At the r2SCAN+rVV10 level, BaHfSb2 (space group R-3m) shows a volume of the unit cell (hexagonal axes) of 381.8 Å³ and a number of atoms in the cell of 12.
At the PET-OMat-S (machine-learned potential) level, Co2NiPd (space group No. 156) shows a volume of the unit cell (4 atoms) of 48.50 Å³.
At the HSE06 hybrid DFT level, GeS2 (space group I-42d) shows a volume of the unit cell (Z = 16) of 2332 Å³ and a volume per atom of 48.58 Å³.
At the PBE+D3(BJ) level, AlAsGaN (space group No. 25) shows a volume of the unit cell of 64.92 Å³, a number of formula units Z of 1 and a volume per atom of 16.23 Å³.
According to DFT-LDA, ordered Hg0.5Mg0.5Se0.75Te0.25 (space group No. 115) has a volume of the unit cell of 224.0 Å³, a number of atoms in the cell of 8 and a volume per atom of 28.00 Å³.
At the DFT (PBEsol) level, MoNa2O4V (space group No. 12) (remark: doubtful) shows a volume of the unit cell (Z = 2) of 161.9 Å³.
According to r2SCAN+rVV10, Cl3Na7S2 (space group No. 156) has a volume of the unit cell of 300.0 Å³ and a number of atoms in the cell of 12.
At the PET-MAD-S 1.6 (machine-learned potential) level, C3NbTaW2 (space group No. 160) shows a volume of the unit cell (hexagonal axes) of 247.5 Å³, a number of formula units Z of 3 and a volume per atom of 11.79 Å³.
At the r2SCAN meta-GGA level, CoS2 (space group C2/m) shows a volume of the unit cell of 256.9 Å³, a number of atoms in the cell of 18 and a volume per atom of 14.27 Å³.
According to rVV10, Mo2Ta2S3Te5 (space group P3m1) has a volume of the unit cell (12 atoms) of 288.4 Å³ and a volume per atom of 24.03 Å³.
According to DFT (PBEsol), BeAg2SiS4 (space group P1) has a volume of the unit cell of 446.9 Å³, a number of formula units Z of 3 and a volume per atom of 18.62 Å³.
According to r2SCAN meta-GGA, FeGeRuZr (space group No. 216) has a volume of the unit cell of 230.2 Å³ and a number of formula units Z of 4.